- Ga2 Mg1 Pd9 (P4/mmm, tetragonal): r²SCAN lightness (L*) 84, redness (a*) -3, color parameter b* 1, C* (CIELAB color) 3
- Pd1 Ru1 Y2 (Fm-3m, cubic): r²SCAN lightness (L*) 77, redness (a*) 2, color parameter b* 11, C* (CIELAB color) 11
- ScPd6In5 (Cmmm): r²SCAN lightness (L*) 77, redness (a*) 0.00, color parameter b* 3, C* (CIELAB color) 3
- Fe3 Ir1 Nb2 (P63/mmc, hexagonal): r²SCAN lightness (L*) 81, redness (a*) 0.00, color parameter b* 4, C* (CIELAB color) 4
- ZrNi4P2 (P42/mnm): r²SCAN lightness (L*) 72, redness (a*) 2, color parameter b* 1, C* (CIELAB color) 2
- Al5 Rh1 (I4/mcm, tetragonal): r²SCAN lightness (L*) 80, redness (a*) -1, color parameter b* 2, C* (CIELAB color) 2
- Ag4 In1 Zn3 (Immm, orthorhombic): r²SCAN lightness (L*) 90, redness (a*) -1, color parameter b* -1, C* (CIELAB color) 1
- V6CP2 (C2/m): r²SCAN lightness (L*) 80, redness (a*) 0.00, color parameter b* 2, C* (CIELAB color) 2
- Ag2Au6Zn3 (C2/m): r²SCAN lightness (L*) 90, redness (a*) 1, color parameter b* 15, C* (CIELAB color) 15
- Nb3VMo4 (Pmmm): r²SCAN lightness (L*) 81, redness (a*) -2, color parameter b* 1, C* (CIELAB color) 2
- Ag1 Si2 Y2 (P4/mbm, tetragonal): r²SCAN lightness (L*) 71, redness (a*) 2, color parameter b* -4, C* (CIELAB color) 4
- In2 Ru1 Sc2 (I4/mmm, tetragonal): r²SCAN lightness (L*) 85, redness (a*) -1, color parameter b* 4, C* (CIELAB color) 5
- Ga1 In4 Mg15 (P4/mmm, tetragonal): r²SCAN lightness (L*) 92, redness (a*) 2, color parameter b* -1, C* (CIELAB color) 2
- Al2 Ni3 V1 (P4/mmm, tetragonal): r²SCAN lightness (L*) 74, redness (a*) 0.00, color parameter b* -3, C* (CIELAB color) 3
- Nb1 Se2 (R-3m, rhombohedral): r2SCAN+rVV10 lightness (L*) 60, redness (a*) 10, color parameter b* 10, C* (CIELAB color) 14
- Pt3 Rh1 Sn4 Sr2 (P-4m2, tetragonal): r²SCAN lightness (L*) 81, redness (a*) 1, color parameter b* 11, C* (CIELAB color) 11